GAM predicts that MgSc₂GeO₆ (space group P-3m1) (ε_biax = -1.6% in the (0001) plane) has a calculated band gap of 0.0 eV.
r2SCAN+rVV10 gives Sr₂RhGe (space group R3m) an area-normalized exfoliation energy of 45.0 meV/Å^2, a per-atom exfoliation energy of 178 meV per atom, a monolayer density of states at the Fermi level of 0.83 per eV per atom, a single-layer work function Φ of 2.79 eV and a M_tot (monolayer) of 0.38 μB per formula unit.
PBEsol gives AgCuAuI₂Br₂ (space group P-4) ((2+2) SL) a formation enthalpy of -0.3 eV/atom.
r2SCAN predicts that Ni₅Ir₄Si₄ (space group I4/m) has an electron occupation of the 3d subshell per nickel atom of 8.9, a band center ε_3d − E_F of occupied Ni states of -2.20 eV, an electron occupation of the 5d subshell per iridium atom of 8.1, a band center ε_5d − E_F of occupied Ir states of -3.60 eV, an electron occupation of the 3p subshell per silicon atom of 2.9 and a band center ε_3p − E_F of occupied Si states of -5.48 eV.
r2SCAN0 gives half-Heusler YNiSb a formation enthalpy of -1.1 eV/atom.
r2SCAN gives SrZrWO₆ (space group P-31c) (at 300 kelvin) a force from third-order IFCs as % of that from second-order IFCs at classical thermal displacements of 15, a percent of heat-carrying phonon scattering due to four-phonon processes of 8 and a percentage contribution of tunneling to thermal conductivity of 10.
r2SCAN+U predicts that BaZnCoF₆ (space group C2/c) has an energy above the convex hull of 29 meV per atom and a D_calc of 4.46 g/cm³.
r2SCAN predicts that SrGaSiH (space group P3m1) has a Ga NQCC (absolute value) of 26.5 MHz, a highest nuclear quadrupole resonance frequency of gallium of 13.3 MHz, an electric field gradient V_zz at Si of -3.18 ×10²¹ V/m², a (V_xx − V_yy)/V_zz at the Si site of 0.00, an electric field gradient V_zz at H of 0.33 ×10²¹ V/m² and a (V_xx − V_yy)/V_zz at the H site of 0.00.
r2SCAN gives Ti₂Co₃CuGa₂ (space group Pn-3m) a formation enthalpy of -0.4 eV/atom.
r2SCAN gives Li2AgSiO4 (space group Pc) a K_0 of 75 GPa.
r2SCAN gives CaBe2Ge2-type GdIr₂Si₂ a highest spin moment in any atom-centred sphere of 7.09 μB.
HSE06 predicts that SrCa₆Sn₃N₂ (space group Cmmm) has a calculated band gap of 0.0 eV.
r2SCAN predicts that Tl₂(IO₃)₃ (space group P-1) has a K_0 of 30 GPa.
DD-RSH-CAM gives interstitial beryllium (Beᵢ) in BeCN₂ (space group I-42d) a (+/2+) defect level above the top of the valence band of 4.09 eV and a (+/2+) defect level below the bottom of the conduction band of 3.16 eV.
r2SCAN gives a-Al₂O₃ with a crystalline Ru₃Al overlayer, interfacial oxygen 7 nm⁻² (remark: a learned potential made the glass; this method failed its lab check) a WF_eff of 5.243 eV.
r2SCAN predicts that CaAuAs (space group P63/mmc) has a Ca RMS displacement per axis at 0 K of 0.056 angstrom, an Au RMS displacement per axis at 0 K of 0.039 angstrom and an As RMS displacement per axis at 0 K of 0.046 angstrom.
r2SCAN+rVV10 gives PbAl(OH)2F3 (space group P-1) a shortest O–H distance of 0.98 angstrom, a shortest H–F distance of 1.67 angstrom, a shortest Al–F distance of 1.80 angstrom and a shortest Pb–O distance of 2.41 angstrom.
r2SCAN predicts that a dilute solid solution of copper in FeCoSi (space group Pnma) has an enthalpy of solution of Cu of 0.28 eV, a solution energy of Cu referenced to its chemical potential at saturation of 0.28 eV, a V(cell with one Cu solute) − V(pristine cell) of 1.7 Å3 and a solution enthalpy difference (at saturation minus from the element) of 0.00 eV.
HSE06 predicts that Lu₂Pt₅Si₂ (space group P4/mmm) has a frequency of the lowest Γ-point optical mode (negative values denote imaginary frequencies) of 72.26 1/cm.
r2SCAN+rVV10 gives ordered Rb₀.₂₅K₀.₂₅Na₀.₅I (space group P2/m) an electron m* at 2° relative to the a–b plane normal of 0.31 m0 and a conduction-band effective mass normal to that direction of 0.32 m0.
r2SCAN+D3(BJ) predicts that a sheet of Li2ThBr6 (space group P-31m) (2 layers) has a cleavage energy E_cl of 0.2 J m-2.
r2SCAN with HSE06 band edges gives O on N's site in ScAlN2 (space group Pmc21) (site 2b at 0.5 0.36 0.1, in the growth that favours it most) a defect formation energy at the valence band maximum (q = +1) of -2.54 eV and a defect formation energy at the valence band maximum (q = -1) of 5.04 eV.
PET-OMat-S (machine-learned potential) gives YMoN3 (space group Ama2) a frequency of the lowest Γ-point optical mode (negative values denote imaginary frequencies) of 72.91 1/cm.
r2SCAN predicts that L12 ScAl₃ has an α_V/3 at 1000 K of 13.9 ppm/°C and an α_V/3 at 1300 K of 14.1 ppm/°C.
r2SCAN gives Ba₂Au₃In₄Sn (space group P-4m2) an electric field gradient V_zz at Ba of 3.96 ×10²¹ V/m², a (V_xx − V_yy)/V_zz at the Ba site of 0.87, a Ba NQCC (absolute value) of 22.6 MHz, a highest nuclear quadrupole resonance frequency of barium of 12.6 MHz, an electric field gradient V_zz at Sn of -16.1 ×10²¹ V/m² and a (V_xx − V_yy)/V_zz at the Sn site of 0.00.
r2SCAN gives ScNi₅ (space group P6/mmm) an imaginary part of the interband dielectric function averaged over 800–2500 nm of 48.8, a volume-normalized absorption cross-section of a small spherical particle in water, averaged over λ = 700–1350 nm of 4.1 μm² per μm³ and a volume-normalized absorption cross-section of a small spherical particle in water, averaged over λ = 400–700 nm of 15.3 μm² per μm³.
r2SCAN gives ordered Mg₀.₂₅Zn₀.₇₅F₂(110) (space group Cm) (outermost layer F, subsurface F and Mg, from the bulk band edges) a conduction band minimum below the vacuum level of 3.4 eV.
r2SCAN predicts that HfNbCu₂Si₄ (space group P4mm) has a D(E_F) with spin-orbit interaction of 0.17 per eV per atom and a binding energy per atom relative to free atoms (SOC included) of 5.31 eV/atom.
r2SCAN gives La₂PtAgGe₄ (space group Amm2) a formation enthalpy of -0.8 eV/atom.
r2SCAN predicts that Ti₂PtZn (space group I4/mmm) has a mean-field ordering temperature of 334 K and a bandwidth of the spin-wave dispersion of 476 meV.
r2SCAN gives ZrRuSn (space group P-62m) a single-crystal elastic constant C11 of 244 GPa, a single-crystal elastic constant C12 of 176 GPa, a single-crystal elastic constant C13 of 103 GPa, a single-crystal elastic constant C33 of 233 GPa and a single-crystal elastic constant C44 of 85.4 GPa.
r2SCAN predicts that Ti2Rh6B (space group Fm-3m) has a K_0 of 251 GPa.